Calculated properties

When TaNbPt (Fmmm) is calculated with GGA-PBEsol, the unit-cell volume is 415.8 Å³ and the number of formula units Z is 8.
We ran GGA-PBE on Sc2AlN3 (Immm) and found that its unit cell volume is 127.3 Å³, its number of formula units Z is 2 and its volume per atom is 10.60 Å³.
When Ir2PdNi (R-3m) is calculated with r²SCAN, the unit-cell volume (hexagonal axes, Z = 3) is 163.1 Å³ and the volume per atom is 13.59 Å³.
When strontium peroxide (SrO2) (Immm) is calculated with r²SCAN, the unit cell volume (6 atoms) is 91.25 Å³.
We ran PBE+D3(BJ) on Ba3NP (Pm-3m) and found that its unit cell volume (Z = 1) is 158.9 Å³.
We ran rev-vdW-DF2 on Ge3SiC4 (P-6m2) and found that its cell volume is 121.7 Å³ and its number of formula units Z is 1.
We ran GGA-PBE on SnPb2Mg3Se6 (C2/m) and found that its conventional cell volume is 603.5 Å³ and its number of formula units Z is 2.
When BaZnGa (Imm2) is calculated with r2SCAN+rVV10, the conventional cell volume is 305.9 Å³ and the number of formula units Z is 4.
When Fe5B2Si (I4/mcm) is calculated with SevenNet-l3i5 (machine-learned potential), the volume of the unit cell is 313.3 Å³ and the number of formula units Z is 4.
When ordered CdSnP1.5Sb0.5 (C2) is calculated with r²SCAN, the conventional cell volume (16 atoms) is 441.9 Å³.
When LiBeZrAu (F-43m) is calculated with PET-OMAD-S+D3(BJ) (machine-learned potential), the unit cell volume is 231.9 Å³ and the number of atoms in the cell is 16.
When Tl4In2Cr3HfTi2Se16 (C2) is calculated with r²SCAN, the volume of the conventional unit cell is 1521 Å³, the number of formula units Z is 2 and the volume per atom is 27.16 Å³.
When Zn2AsI (P3m1) is calculated with GGA-PBEsol, the volume of the unit cell (Z = 1) is 107.4 Å³.
When ordered In0.5Ga0.5S (Pmn2_1) is calculated with GGA-PBEsol, the unit cell volume is 170.8 Å³ and the number of atoms in the cell is 8.
When NbW (P4/nmm) is calculated with PET-OMAD-S (machine-learned potential), the unit cell volume (4 atoms) is 66.23 Å³.
When Mn2FeNi4Cd4 (P4/mmm) is calculated with r²SCAN, the unit cell volume (11 atoms) is 178.0 Å³ and the volume per atom is 16.18 Å³.
When NbMo4Pt2Cu (P-4m2) is calculated with SOGGA11, the conventional cell volume (Z = 1) is 123.6 Å³.
We ran r²SCAN on Ca2Pd2Zn (C2/c) and found that its volume of the conventional unit cell is 426.0 Å³, its number of formula units Z is 4 and its volume per atom is 21.30 Å³.
We ran LDA on AlB3P4 (Amm2) and found that its unit cell volume (Z = 4) is 540.9 Å³.
We ran r²SCAN on Na2YScTe4 (P2/m) and found that its unit-cell volume (8 atoms) is 243.1 Å³.
When NaYTe4O10 (P4_2/nbc) is calculated with BEEF-vdW, the volume of the conventional unit cell is 1141 Å³ and the number of formula units Z is 4.
When Hg2Zn2S3Se (Cm) is calculated with Stillinger-Weber (force field), the unit cell volume (16 atoms) is 371.2 Å³.
We ran LDA on Lu2ScAlO6 (P-6m2) and found that its cell volume V is 116.5 Å³ and its number of atoms in the cell is 10.
When MoPtAl6 (Pmn2_1) is calculated with r²SCAN, the volume of the conventional unit cell (16 atoms) is 296.3 Å³.